{"formula": "SrB6", "sg": "No. 221", "case": "uniaxially strained by -1.5% along [110]", "xc": "r²SCAN+D3(BJ)", "volume per atom [Å³/atom]": 10.3}
{"formula": "CuCPS", "sg": "No. 160", "xc": "r²SCAN", "volume per atom [Å³/atom]": 19.6}